Calculated properties

crystal & symmetry & functional & remark & result \\
\hline
L21 TiRu$_{2}$Al & - & SevenNet-l3i5 (machine-learned potential) & - & unit cell volume 226.6 Å³; number of atoms in the cell 16 \\
wurtzite AlAs & P6$_{3}$mc & PBEsol & - & unit cell volume 91.84 Å³; number of formula units Z 2 \\
orthorhombic Hf$_{2}$Nb$_{3}$Ge$_{4}$ & Pnma & r²SCAN & - & unit cell volume (Z = 4) 623.2 Å³ \\
AlGaIn6N6P2 & Cm & PBEsol & - & unit cell volume 519.9 Å³; number of formula units Z 2; volume per atom 16.25 Å³ \\
triclinic In$_{2}$LuAlSe$_{4}$S$_{2}$ & P1 & PBEsol & - & unit cell volume 231.2 Å³; number of atoms in the cell 10 \\
tetragonal YNi$_{2}$Si$_{2}$ & P4/nmm & HSE12s & - & unit cell volume 145.5 Å³; number of atoms in the cell 10 \\
paraelectric SbSI & Pnma & vdW-DF3-opt2 & - & unit cell volume 353.8 Å³; number of formula units Z 4 \\
cubic Nb$_{3}$Bi & Pm$\bar{3}$n & r²SCAN & - & unit cell volume (Z = 2) 153.6 Å³; volume per atom 19.20 Å³ \\
tetragonal CrPd$_{6}$Te$_{2}$ & I4mm & r²SCAN & - & unit cell volume (Z = 2) 330.3 Å³ \\
monoclinic Cd$_{2}$Sn$_{2}$PAs$_{3}$ & C2 & HSE06 & - & unit cell volume 441.4 Å³; number of formula units Z 2 \\
Ir3Ge7-type Mo$_{3}$Sb$_{7}$ & - & revPBE & - & unit cell volume 914.0 Å³; number of atoms in the cell 40 \\
AgBI4 & I-4 & r²SCAN & - & unit cell volume 444.2 Å³; number of atoms in the cell 12; volume per atom 37.02 Å³ \\
CoPd & P-6m2 & PBEsol & - & unit cell volume (Z = 1) 25.48 Å³ \\
orthorhombic CsKPdCl$_{4}$ & Pmmm & r²SCAN & - & unit cell volume 233.9 Å³; number of formula units Z 1 \\
Ag7AuCuSn2 & Cm & PBEsol & - & unit cell volume (22 atoms) 379.4 Å³ \\
zircon-type GdVO$_{4}$ & - & HSE06 & - & unit cell volume 329.8 Å³; number of formula units Z 4 \\
monoclinic HgCd$_{3}$Te$_{2}$Se$_{2}$ & C2/m & r²SCAN & - & unit cell volume 498.2 Å³; number of formula units Z 2; volume per atom 31.14 Å³ \\
cubic HgTe & F$\bar{4}$3m & LDA & - & unit cell volume (Z = 4) 266.4 Å³ \\
hexagonal K$_{2}$LiAlF$_{6}$ & P6$_{3}$mc & r2SCAN0 & - & unit cell volume (Z = 6) 712.2 Å³; volume per atom 11.87 Å³ \\
Dy4GaSbS9 & Aea2 & optB86b-vdW & - & unit cell volume 2580 Å³; number of atoms in the cell 120; volume per atom 21.50 Å³ \\
triclinic ZnCdAl$_{2}$Br$_{8}$ & P1 & SevenNet-l3i5+D3(BJ) (machine-learned potential) & - & unit cell volume 368.1 Å³; number of formula units Z 1 \\
ThCr2Si2-type KNi2Se2 & I4/mmm & r²SCAN & - & unit cell volume (10 atoms) 199.6 Å³; volume per atom 19.96 Å³ \\
RbMgAsBr6 & P312 & PBEsol & - & unit cell volume (Z = 1) 310.0 Å³ \\
orthorhombic Mo$_{3}$Fe$_{3}$Sn$_{2}$ & Amm2 & MACE-MPA-0 (machine-learned potential) & - & unit cell volume (Z = 2) 249.1 Å³ \\
monoclinic In$_{3}$Cr$_{2}$NiO$_{6}$ & C2/m & HSE06 & not the ground state & unit cell volume (Z = 2) 301.3 Å³ \\
BiGaSO6 & P312 & MACE-MPA-0 (machine-learned potential) & - & unit cell volume 103.2 Å³; number of atoms in the cell 9 \\
monoclinic Zn$_{2}$Ni$_{2}$O$_{5}$ & C2/m & r2SCAN+U & - & unit cell volume (Z = 4) 360.0 Å³ \\
orthorhombic AgNbO$_{3}$ & Pbcm & PBE+D3 & - & unit cell volume 491.2 Å³; number of formula units Z 8; volume per atom 12.28 Å³ \\
monoclinic KLiCdO$_{2}$ & C2/m & r²SCAN & - & unit cell volume (20 atoms) 292.4 Å³ \\
tetragonal Zr$_{5}$TiZn$_{4}$ & P4/mmm & PBEsol & - & unit cell volume 182.3 Å³; number of formula units Z 1 \\
orthorhombic HfZr$_{2}$MoN$_{4}$ & Pmmm & BEEF-vdW & - & unit cell volume (Z = 1) 93.05 Å³ \\
orthorhombic Hf$_{4}$Ti$_{4}$Si$_{5}$ & Cmmm & MACE-MPA-0 (machine-learned potential) & doubtful: it relaxed to a cell whose proportions differ from the given one's by over 8% & unit cell volume (Z = 2) 475.6 Å³ \\